{"formula": "hexagonal LaGa2(0001)/hexagonal YGa2(0001) interface", "xc": "r2SCAN+rVV10", "W_sep [J/m²]": 3.59, "d_min (film–substrate) [angstrom]": 3.14, "contact potential difference (CPD) [eV]": 0.709}